Formula & Symmetry & Theory & Calculated E$_g$ [eV] \\
\hline
Sc3ZnC & Pm-3m & HSE06 hybrid DFT & 0.00 \\